DFT results

NiGaSnSiO6 (R3)
functional: r2SCAN
remark: another spin order may be lower
total spin moment: 2.09 μB/formula unit

Cr3CoAs4 (P2/m)
functional: PBEsol
magnetic moment: 6.83 μB per formula unit

NbNi2O5 (Pbca, #61)
functional: r2SCAN+U
total magnetic moment: 0.00 μB per formula unit

BCo6Hf2 (Fm-3m, #225)
functional: r2SCAN
magnetic moment per formula unit: 2.89 μB